Task: estimate the N12 result for a sheet of PbZnTe2 in R3m (3 layers) (remark: doubtful).
Answer: VBM depth below vacuum 4.9 eV

Q: What does r2SCAN and r2SCAN+rVV10 give for SrSiAs₂ in I4̄2d, #122?
A: The ωLO,max is 429 1/cm.